First-principles data

DFT (r2SCAN) run on lithium manganese selenide (LiMnSe2) [P-6m2] finished: unit cell volume = 86.96 Å³, number of atoms in the cell = 4, volume per atom = 21.74 Å³
LAK run on rubidium chlorate [R3m] finished: unit cell volume (hexagonal axes, Z = 3) = 250.7 Å³
GFN1-xTB (tight binding) run on titanium niobium selenide (TiNbSe4) [P2/m] (remark: doubtful: it relaxed to a cell whose proportions differ from the given one's by over 8%) finished: cell volume V (Z = 1) = 105.4 Å³, volume per atom = 17.57 Å³
DFT (r2SCAN) run on manganese monotelluride [Cm] finished: cell volume = 338.2 Å³, number of formula units Z = 6
r2SCAN+rVV10 run on LaRu2As2 [I4/mmm] finished: unit cell volume = 187.9 Å³, number of atoms in the cell = 10
DFT (r2SCAN) run on lithium palladium copper hydride (LiPdCuH2) [R3m] finished: unit cell volume (hexagonal axes) = 143.2 Å³, number of atoms in the cell = 15, volume per atom = 9.550 Å³
DFT (r2SCAN) run on SnPb3S3Se [Cm] finished: unit-cell volume = 431.6 Å³, number of atoms in the cell = 16
PET-OMat-S (machine-learned potential) run on Nb2CrCo3 intermetallic [P63/mmc] finished: volume of the unit cell = 155.4 Å³, number of atoms in the cell = 12
DFT (r2SCAN) run on manganese zinc phosphide (MnZnP7) [P1] finished: volume of the unit cell (9 atoms) = 140.9 Å³, volume per atom = 15.66 Å³
DFT-PBEsol run on MgFeO2 [P4/mmm] finished: cell volume V = 39.22 Å³, number of atoms in the cell = 4
DFT-PBEsol run on thallium silver cadmium sulfide (TlAgCdS2) [P2/c] finished: cell volume V = 247.6 Å³, number of atoms in the cell = 10
DFT (r2SCAN) run on Ca3PdSn3 intermetallic [C2/m] finished: unit cell volume = 757.4 Å³, number of formula units Z = 4
DFT-PBE run on Ag2HN [R3m] finished: volume of the conventional unit cell (hexagonal axes, 12 atoms) = 165.6 Å³, volume per atom = 13.80 Å³
r2SCAN+rVV10 run on KF·4H2O [P21/c] finished: volume of the unit cell (Z = 4) = 572.9 Å³, volume per atom = 10.23 Å³
r2SCAN+rVV10 run on Nb3SeBr7 [P3m1] finished: conventional cell volume = 283.7 Å³, number of atoms in the cell = 11, volume per atom = 25.79 Å³
DFT (r2SCAN) run on sodium germanide (Na5Ge3) [P63/mcm] finished: unit-cell volume (Z = 2) = 393.8 Å³
r2SCAN+U run on thallium neptunium tin iodide (TlNpSn2I8) [P2/m] finished: cell volume V (12 atoms) = 544.9 Å³
r2SCAN+rVV10 run on magnesium nickel phosphide (MgNiP) [P4/nmm] finished: conventional cell volume = 83.22 Å³, number of atoms in the cell = 6
OFR2 run on lithium barium silver phosphide (LiBa2AgP2) [P-6m2] finished: unit-cell volume (6 atoms) = 150.2 Å³
DFT (r2SCAN) run on Ba2Rh2Al intermetallic [Immm] finished: unit cell volume (10 atoms) = 256.5 Å³
DFT-PBEsol run on SbFeCTe [Pmn21] finished: unit cell volume = 150.0 Å³, number of atoms in the cell = 8
DFT (r2SCAN) run on cesium thallium tantalum selenide (CsTl2TaSe4) [I-42m] finished: unit cell volume = 558.0 Å³, number of formula units Z = 2, volume per atom = 34.87 Å³
DFT-PBEsol run on half-Heusler TiNiSi finished: cell volume V = 167.8 Å³, number of formula units Z = 4
DFT (r2SCAN) run on orthorhombic perovskite sodium uranate(V) finished: conventional cell volume (20 atoms) = 281.6 Å³